SrMnO(BO3) (Pnma, #62), (101)-oriented surface, terminated by O (out of SrO3), with B, SrO2 (out of SrO3) and Sr beneath | r2SCAN+U | local magnetic moment of the topmost Mn atoms 3.27 μB
Cs2ReF6 (Fm-3m, #225) | r2SCAN shifted to the HSE06 gap | direct optical absorption onset E_onset at 10 μm⁻¹ 8.32 eV | α_direct at λ = 589 nm 0.00 per μm | ideal PCE at 0.5 μm absorber thickness (direct transitions only) 0.0 %
Y2Pd3AgSn4 (P-4m2, #115) | r²SCAN | reflectance at 450 nm 44 % | reflectance at 550 nm 48 % | reflectance at 633 nm 55 % | reflectance at 650 nm 56 %
LaRh3Pt2 (P6/mmm, #191) | r²SCAN | electric field gradient (EFG) Vzz at lanthanum nuclei 12.5 ×10²¹ V/m² | La-site field-gradient asymmetry parameter 0.00 | modulus of the lanthanum nuclear quadrupole coupling e²Qq/h 62.2 MHz | highest ν_NQR(La) 13.3 MHz
Sr2Pt4ZnSb3 (P-4m2) | r²SCAN | absorption cross section per particle volume (C_abs/V) for a small sphere immersed in water, 400 to 700 nm 24 μm²/μm³ | absorption cross section per particle volume (C_abs/V) for a small sphere immersed in water, 700 to 1350 nm 7.8 μm²/μm³
CsGdCdSe3 (Cmcm) | r2SCAN+rVV10 | √⟨u_a²⟩ of Cd at 298 K 0.113 angstrom | √⟨u_b²⟩ of Cd at 298 K 0.143 angstrom | root-mean-square displacement of cadmium along the c axis at 298 K 0.104 angstrom | √⟨u_a²⟩ of Se at 298 K 0.106 angstrom | √⟨u_b²⟩ of Se at 298 K 0.118 angstrom | root-mean-square displacement of selenium along the c axis at 298 K 0.107 angstrom
AcRhSbO (P4/nmm) | r²SCAN | net magnetization 0.07 μ_B/atom
BaCu2Zn (R-3m, #166) | r²SCAN | formation energy -0.13 eV per atom
Pd3Au2Ga (Cmmm, #65) | r²SCAN | theoretical band gap with SOC 0.00 eV
ordered InGaS2.5Se0.5 (C2, #5), [100] axis strained by -4.5%, remaining dimensions unchanged | MACE-MPA-0 (machine-learned potential) | minimum optical phonon frequency ω_min at the Γ point (imaginary modes negative) 49.34 1/cm
ordered W0.5Mo0.5Te0.5Se1.5 (P3m1, #156) | r2SCAN+rVV10 | energy above hull (E_hull) 26 meV atom⁻¹ | atomization energy per atom 4.72 eV per atom | density ρ 8.18 g/cc | ΔHf (incl. SOC) -0.532 eV per atom
CuInO(PO4) (Pnma, #62), point defect Vac_O[0], Wyckoff 4c, x = 0.43, y = 0.25, z = 0.38, oxygen-rich | r²SCAN | energy of formation 3.77 eV
Ti2VMo2 (R-3m, #166), point defect Hf_Ti, 1 out of 14 | r²SCAN | density of electronic states g(E) within roughly 0.4 eV on either side of the Fermi level 1.145 states/eV per atom
Ag3NSeO3 (R3c, #161), point defect Cl_O | r2SCAN with HSE06 band edges (remark: further charges may be stable) | transition level ε(0/1−) measured from the VBM 0.55 eV | transition level ε(0/1−) measured down from the CBM 1.30 eV
NaI (110) (Fm-3m)/KNdTe2 (10-14) (R-3m) stack | r2SCAN+rVV10 with HSE06 band edges (remark: 4f levels left out) | valence band offset ΔEv (positive if lower in KNdTe2) -1.61 eV | conduction band offset ΔEc (positive if lower in KNdTe2) 1.27 eV
CuInTe2 (I-42d), Tm on In's site, in the growth that favours it most | r2SCAN+rVV10 with HSE06 band edges | ΔEf(q = 0) with the Fermi energy at the VBM 1.18 eV
FeGeO3 clinopyroxene | Meep, on r2SCAN+U with the gap of HSE06 | WGP ER (λ = 193 nm) 14.2 dB | wire-grid polarizer transmittance at 193 nm 46 %
ordered SrPdSi0.5Ge2.5 (Amm2, #38) | BLYP | density of electronic states g(E) within roughly 0.2 eV on either side of the Fermi level 0.362 states/eV per atom
FeCoIr3 (R3m, #160) | r2SCAN + spin-orbit coupling | orbital moment μL of Fe for spins parallel to the c axis 0.083 μB
langasite-type Ca3Al3NbSi2O14, holes | r2SCAN + spin-orbit coupling (remark: The holes are so heavy that they may hop rather than move in bands, which the calculation assumes) | thermoelectric power at 600 K and a carrier density of 1e+18 cm⁻³ 823 μV K⁻¹ | thermoelectric power at 600 K and a carrier density of 1e+19 cm⁻³ 625 μV K⁻¹ | thermoelectric power at 600 K and a carrier density of 1e+20 cm⁻³ 426 μV K⁻¹ | thermoelectric power at 600 K and a carrier density of 1e+21 cm⁻³ 229 μV K⁻¹
Sr2Pd5Cu5 (Pmmm, #47) | r²SCAN | D(EF) 0.30 per eV per atom
CsGaTe2 (C2/c) | r2SCAN+rVV10 | energy offset between the first and second valence bands 0.00 eV
Pt (111) (Fm-3m) on Ag2SO4 (001) (Fddd) | r2SCAN+rVV10 | shortest interatomic distance across the interface 2.13 angstrom | potential step due to the interface dipole 0.0883 eV
Cs2LiZrBr6 (R-3m) | r2SCAN+rVV10 | largest sphere-integrated spin magnetic moment 0.60 μB
TiAs (P63/mmc), +4.5% uniaxial strain along [11-20] | r²SCAN | density of electronic states g(E) within roughly 0.2 eV on either side of the Fermi level 0.492 states/eV per atom | E_strain 16.28 meV atom⁻¹ | uniaxial stress (tension positive) 6.636 GPa
Nb5Pd4As4 (I4/m) | GGA-PBEsol | plasma frequency along the a axis 2.4 eV | Drude plasma energy ħω_p in the c direction 2.6 eV
C8HCsN4O2 (P-1, #2), holes | HSE06 + spin-orbit coupling | highest power factor normalised by the relaxation time at 300 K 10 ×10¹⁰ W/(m K² s) | highest power factor normalised by the relaxation time at 600 K 17 ×10¹⁰ W/(m K² s) | highest power factor normalised by the relaxation time at 900 K 19 ×10¹⁰ W/(m K² s)
RbNb3Se3 (P21/m), wavelength: 633, thickness: 10 | r²SCAN | minimum plasma frequency over polarization directions 0.45 eV | plasma frequency anisotropy ωp,mid/ωp,max along the principal axes 0.18 | photon-energy span of the optically clear window above the lowest-lying plasmon mode 0.00 eV | 633 nm reflectivity 28 % | plasmonic quality factor −ε1/ε2 at 633 nm 0.00 | lightness L* 66
B2 RuSi | r2SCAN + spin-orbit coupling (remark: The undoped crystal's own electrons and holes change the coefficient by 10 μV/K or more up to 10²⁰ per cm³ at 300 K, up to 10²¹ at 600 K and up to 10²¹ at 900 K, and the second set's often at heavier doping and lower temperature too. Those values, of which some even have their sign reversed, hang on the overlap, and on giving electrons and holes the same relaxation time. HSE06 gives these bands no gap) | undoped Seebeck coefficient α at 300 K (scattering rate ∝ DOS) -3 μV K⁻¹ | undoped Seebeck coefficient α at 600 K (scattering rate ∝ DOS) -12 μV K⁻¹ | undoped Seebeck coefficient α at 900 K (scattering rate ∝ DOS) -15 μV K⁻¹
MgNiRh4Ga2 (P4/mmm, #123) | r²SCAN (remark: metallic, and in good metals electrons carry most of the heat) | Pugh's ductility index (B/G) 1.98 | longitudinal wave velocity 5.78 km s⁻¹ | S-wave velocity VS 3.18 km s⁻¹ | vm 3.54 km s⁻¹ | ΘD 443 K | minimum phonon thermal conductivity 1.2 W/m-K
TlY2CuSe4 (Cmcm, #63) | r2SCAN+rVV10 | occupation n_6s per Tl atom 1.9 | mean energy of the filled thallium 6s states measured from the valence band edge -4.64 eV | occupation n_6p per Tl atom 0.9 | occupation n_4d per Y atom 1.8 | occupation n_3d per Cu atom 9.7 | mean energy of the filled copper 3d states measured from the valence band edge -2.05 eV
HgZnS2 (Pmn21) | r²SCAN | index of refraction for a-polarized light 2.623 | refractive index for light polarized along the b axis 2.664 | refractive index for light polarized along the c axis 2.586